BeCdP4Sn2 (I-4, tetragonal) by r2SCAN meta-GGA → 4d orbital population per Cd atom (occupied states) 10, mean energy of the filled cadmium 4d states measured from the valence band edge -8.33 eV, 5s orbital population per Sn atom (occupied states) 1.3, mean energy of the filled tin 5s states measured from the valence band edge -8.17 eV, 5p orbital population per Sn atom (occupied states) 2.2, 3p orbital population per P atom (occupied states) 3.9
ZrRhSn (P-62m) by r2SCAN meta-GGA → 4d orbital population per Zr atom (occupied states) 2.9, occupied Zr 4d band center relative to the Fermi level -2.66 eV, 4d orbital population per Rh atom (occupied states) 8.4, occupied Rh 4d band center relative to the Fermi level -3.06 eV, 5s orbital population per Sn atom (occupied states) 1.3, occupied Sn 5s band center relative to the Fermi level -8.52 eV
TiV5(PO4)6 (P1) by r²SCAN+U → 2p orbital population per O atom (occupied states) 5.0, mean energy of the filled oxygen 2p states measured from the valence band edge -4.98 eV
CoNiTi2 (P4/mmm, tetragonal) by r2SCAN meta-GGA → 3d orbital population per Ti atom (occupied states) 2.9, occupied Ti 3d band center relative to the Fermi level -2.29 eV, 3d orbital population per Co atom (occupied states) 7.8, occupied Co 3d band center relative to the Fermi level -2.65 eV, 3d orbital population per Ni atom (occupied states) 8.8, occupied Ni 3d band center relative to the Fermi level -2.60 eV
Ga2NiY6 (P-62m, hexagonal) by r2SCAN meta-GGA → 4d orbital population per Y atom (occupied states) 2.0, occupied Y 4d band center relative to the Fermi level -1.31 eV, 3d orbital population per Ni atom (occupied states) 8.8, occupied Ni 3d band center relative to the Fermi level -1.96 eV, 4s orbital population per Ga atom (occupied states) 1.2, occupied Ga 4s band center relative to the Fermi level -5.97 eV
CH5N7O3 (C2/c, monoclinic) by r²SCAN+rVV10 → 2p orbital population per N atom (occupied states) 3.1, mean energy of the filled nitrogen 2p states measured from the valence band edge -5.36 eV
AgScSe2 (Cm) by r2SCAN meta-GGA → 4d orbital population per Ag atom (occupied states) 9.8, mean energy of the filled silver 4d states measured from the valence band edge -4.22 eV, 3d orbital population per Sc atom (occupied states) 1.6, 4p orbital population per Se atom (occupied states) 4.8, mean energy of the filled selenium 4p states measured from the valence band edge -3.42 eV
NbV2Se2S4 (P3m1) by r²SCAN+rVV10 → 4d orbital population per Nb atom (occupied states) 4.1, 3d orbital population per V atom (occupied states) 3.7, occupied V 3d band center relative to the Fermi level -2.75 eV, 4p orbital population per Se atom (occupied states) 4.2, occupied Se 4p band center relative to the Fermi level -2.88 eV, 3p orbital population per S atom (occupied states) 4.4
Fr3Br2Cl (P-3m1) by r²SCAN+rVV10 → 4p orbital population per Br atom (occupied states) 5.8, mean energy of the filled bromine 4p states measured from the valence band edge -0.23 eV, 3p orbital population per Cl atom (occupied states) 5.8, mean energy of the filled chlorine 3p states measured from the valence band edge -0.66 eV
La8Pt2RhRu (P2/m, monoclinic) by r2SCAN meta-GGA → 5d orbital population per La atom (occupied states) 2.1, occupied La 5d band center relative to the Fermi level -1.80 eV, 4f orbital population per La atom (occupied states) 0.2, occupied La 4f band center relative to the Fermi level -2.16 eV, 4d orbital population per Ru atom (occupied states) 7.4, occupied Ru 4d band center relative to the Fermi level -2.17 eV
Cl4CsPu (P21/c, monoclinic) by r²SCAN+U → 5p orbital population per Cs atom (occupied states) 6.0, mean energy of the filled cesium 5p states measured from the valence band edge -7.47 eV, 6d orbital population per Pu atom (occupied states) 1.7, 5f orbital population per Pu atom (occupied states) 5.2, mean energy of the filled plutonium 5f states measured from the valence band edge -0.58 eV, 3p orbital population per Cl atom (occupied states) 5.5
CaRhRuO6 (P-31c) by r2SCAN meta-GGA → 4d orbital population per Rh atom (occupied states) 6.8, mean energy of the filled rhodium 4d states measured from the valence band edge -3.90 eV, 4d orbital population per Ru atom (occupied states) 5.5, mean energy of the filled ruthenium 4d states measured from the valence band edge -4.67 eV, 2p orbital population per O atom (occupied states) 4.8, mean energy of the filled oxygen 2p states measured from the valence band edge -3.59 eV
PtIn3 (Pnma) by r2SCAN meta-GGA → 5d orbital population per Pt atom (occupied states) 9.0, occupied Pt 5d band center relative to the Fermi level -3.89 eV, 5s orbital population per In atom (occupied states) 1.1, occupied In 5s band center relative to the Fermi level -5.72 eV, 5p orbital population per In atom (occupied states) 1.9, occupied In 5p band center relative to the Fermi level -3.98 eV
CoGeNi2 (I4/mmm, tetragonal) by r2SCAN meta-GGA → 3d orbital population per Ni atom (occupied states) 8.9, occupied Ni 3d band center relative to the Fermi level -2.19 eV, 3d orbital population per Co atom (occupied states) 7.8, occupied Co 3d band center relative to the Fermi level -2.75 eV, 4s orbital population per Ge atom (occupied states) 1.5, occupied Ge 4s band center relative to the Fermi level -10.00 eV
GaPSSe3 (P1, triclinic) by r²SCAN+rVV10 → 4s orbital population per Ga atom (occupied states) 1.0, mean energy of the filled gallium 4s states measured from the valence band edge -7.36 eV, 4p orbital population per Ga atom (occupied states) 1.7, 3p orbital population per P atom (occupied states) 2.9, 4p orbital population per Se atom (occupied states) 4.3, mean energy of the filled selenium 4p states measured from the valence band edge -2.38 eV
Cl6InNaSr (P-31c, trigonal) by r²SCAN+rVV10 → 5s orbital population per In atom (occupied states) 0.8, mean energy of the filled indium 5s states measured from the valence band edge -5.88 eV, 5p orbital population per In atom (occupied states) 1.4, 3p orbital population per Cl atom (occupied states) 5.6, mean energy of the filled chlorine 3p states measured from the valence band edge -1.19 eV
AlPd4Sn2Sr (R-3m, rhombohedral) by r2SCAN meta-GGA → 4d orbital population per Pd atom (occupied states) 9.4, occupied Pd 4d band center relative to the Fermi level -3.39 eV, 3p orbital population per Al atom (occupied states) 2.0, occupied Al 3p band center relative to the Fermi level -4.27 eV, 5s orbital population per Sn atom (occupied states) 1.4, occupied Sn 5s band center relative to the Fermi level -7.79 eV
In2Rb2Sb3 (P21/c, monoclinic) by r²SCAN+rVV10 → 4p orbital population per Rb atom (occupied states) 6.0, mean energy of the filled rubidium 4p states measured from the valence band edge -11.95 eV, 5s orbital population per In atom (occupied states) 1.2, mean energy of the filled indium 5s states measured from the valence band edge -5.41 eV, 5p orbital population per In atom (occupied states) 1.9, 5s orbital population per Sb atom (occupied states) 1.6
Cu2HgSSe3Si (Cm, monoclinic) by r2SCAN meta-GGA → 3d orbital population per Cu atom (occupied states) 9.8, mean energy of the filled copper 3d states measured from the valence band edge -1.77 eV, 5d orbital population per Hg atom (occupied states) 10, mean energy of the filled mercury 5d states measured from the valence band edge -7.27 eV, 3p orbital population per Si atom (occupied states) 2.2, 4p orbital population per Se atom (occupied states) 4.7
AuSe3SnY (Pnma, orthorhombic) by r²SCAN+rVV10 → 4p orbital population per Se atom (occupied states) 4.6, mean energy of the filled selenium 4p states measured from the valence band edge -3.42 eV
Rb2MnAlSe4 (Fddd) by r²SCAN+rVV10 → 4p orbital population per Rb atom (occupied states) 6.0, occupied Rb 4p band center relative to the Fermi level -10.94 eV, 3d orbital population per Mn atom (occupied states) 5.3, occupied Mn 3d band center relative to the Fermi level -2.84 eV, 3p orbital population per Al atom (occupied states) 1.8, 4p orbital population per Se atom (occupied states) 4.8
PdSnSe4 (C2/m) by r²SCAN+rVV10 → 4d orbital population per Pd atom (occupied states) 8.7, mean energy of the filled palladium 4d states measured from the valence band edge -4.27 eV, 5s orbital population per Sn atom (occupied states) 1.3, mean energy of the filled tin 5s states measured from the valence band edge -8.12 eV, 5p orbital population per Sn atom (occupied states) 2.1, 4p orbital population per Se atom (occupied states) 4.3
CaRhSb2 (R3m, rhombohedral) by r²SCAN+rVV10 → 4d orbital population per Rh atom (occupied states) 8.5, occupied Rh 4d band center relative to the Fermi level -2.61 eV, 5s orbital population per Sb atom (occupied states) 1.7, occupied Sb 5s band center relative to the Fermi level -9.60 eV, 5p orbital population per Sb atom (occupied states) 3.7, occupied Sb 5p band center relative to the Fermi level -3.08 eV
CoO6RuYb2 (P-1, triclinic) by r²SCAN+U → 4d orbital population per Ru atom (occupied states) 5.7, occupied Ru 4d band center relative to the Fermi level -4.81 eV, 2p orbital population per O atom (occupied states) 4.9, occupied O 2p band center relative to the Fermi level -4.35 eV
BiSn3Ta12 (Pmmm, orthorhombic) by r2SCAN meta-GGA → 6s orbital population per Bi atom (occupied states) 1.5, occupied Bi 6s band center relative to the Fermi level -12.49 eV, 6p orbital population per Bi atom (occupied states) 3.4, occupied Bi 6p band center relative to the Fermi level -4.50 eV
La2ScIn3 (P4/mmm) by r2SCAN meta-GGA → 5s orbital population per In atom (occupied states) 1.2, occupied In 5s band center relative to the Fermi level -5.56 eV, 5p orbital population per In atom (occupied states) 2.1, occupied In 5p band center relative to the Fermi level -1.91 eV
CrO6OsPa (P-31c, trigonal) by r²SCAN+U → 3d orbital population per Cr atom (occupied states) 4.1, mean energy of the filled chromium 3d states measured from the valence band edge -3.64 eV, 6d orbital population per Pa atom (occupied states) 1.5, mean energy of the filled protactinium 6d states measured from the valence band edge -5.76 eV, 5f orbital population per Pa atom (occupied states) 1.6, mean energy of the filled protactinium 5f states measured from the valence band edge -3.75 eV
L12 Ir3Sc (Pm-3m, cubic) by r2SCAN meta-GGA → 3d orbital population per Sc atom (occupied states) 1.9, occupied Sc 3d band center relative to the Fermi level -2.85 eV, 5d orbital population per Ir atom (occupied states) 7.9, occupied Ir 5d band center relative to the Fermi level -2.96 eV
CaPdZn2 (Cmcm, orthorhombic) by r2SCAN meta-GGA → 4d orbital population per Pd atom (occupied states) 9.7, occupied Pd 4d band center relative to the Fermi level -3.28 eV, 3d orbital population per Zn atom (occupied states) 10, occupied Zn 3d band center relative to the Fermi level -7.39 eV
CaCo2GeN (Cmcm, orthorhombic) by r2SCAN meta-GGA → 2p orbital population per N atom (occupied states) 4.3, occupied N 2p band center relative to the Fermi level -4.80 eV
Ac2N6NpPa (P21/c, monoclinic) by r2SCAN meta-GGA → 2p orbital population per N atom (occupied states) 3.7, mean energy of the filled nitrogen 2p states measured from the valence band edge -2.22 eV
GaNi2 (P-3m1, trigonal) by r2SCAN meta-GGA → 3d orbital population per Ni atom (occupied states) 8.9, occupied Ni 3d band center relative to the Fermi level -1.88 eV, 4s orbital population per Ga atom (occupied states) 1.2, occupied Ga 4s band center relative to the Fermi level -7.57 eV, 4p orbital population per Ga atom (occupied states) 2.5, occupied Ga 4p band center relative to the Fermi level -4.25 eV